{"formula": "Cu2HfAs2", "sg": "P-3m1", "xc": "DFT-r2SCAN", "density of states within about 0.2 eV of the Fermi energy [states/eV per atom]": 0.124}
{"formula": "h-TiAl2", "case": "(100) plane strained biaxially by -2%", "xc": "DFT-PBEsol", "density of states within about 0.2 eV of the Fermi energy [states/eV per atom]": 0.455, "total energy per atom referenced to zero strain [meV/atom]": 9.485, "⟨σ_∥⟩ (tension positive) [GPa]": -5.062}